According to HSE06 with spin–orbit coupling, MgHfPt2Sb2 (I-42d) has an intrinsic Seebeck coefficient at 300 K with DOS scattering of -112 uV/K, an intrinsic Seebeck coefficient at 600 K with DOS scattering of -68 uV/K and an intrinsic Seebeck coefficient at 900 K with DOS scattering of -43 uV/K.
According to HSE06 with spin–orbit coupling, Bi4SnTe7 (P-3m1) has an intrinsic Seebeck coefficient at 300 K with DOS scattering of -107 uV/K, an intrinsic Seebeck coefficient at 600 K with DOS scattering of -84 uV/K and an intrinsic Seebeck coefficient at 900 K with DOS scattering of -86 uV/K.
According to HSE06 with spin–orbit coupling, AuI₃Rb (C2/m) has an intrinsic Seebeck coefficient at 600 K with DOS scattering of -468 uV/K and an intrinsic Seebeck coefficient at 900 K with DOS scattering of -376 uV/K.